{"formula": "CaSi(BO3)2", "sg": "R-3", "case": "B vacancy", "xc": "r2SCAN with HSE06 band edges", "no-phonon line energy for electron trapping by the defect in charge state -1 [eV]": 4.11, "Franck–Condon shift for electron capture at charge -1 [eV]": 1.05, "mean energy of the phonons coupled to electron capture by a center of charge -1 [meV]": 76, "lower-bound Huang-Rhys factor for capture of an electron by the defect with charge -1": 13.9, "classical CC-diagram barrier to nonradiative electron trapping by a defect of charge -1 [eV]": 2.22, "PL band maximum ħω_max for radiative capture of a CBM electron in charge state -1 [eV]": 3.06}